Calculated properties

* TaPO (space group C2/m): GGA-PBEsol unit cell volume (24 atoms) 456.2 Å³
* PdCd₂Ga (space group F4̄3m): r²SCAN unit cell volume (16 atoms) 284.0 Å³
* V₂O₅ (space group R3̄m): GGA-PBE unit cell volume (hexagonal axes) 376.8 Å³, number of atoms in the cell 21, volume per atom 17.94 Å³
* TiWS₃Se (space group P3m1): PBE+D3(BJ) unit cell volume (Z = 1) 110.2 Å³, volume per atom 18.37 Å³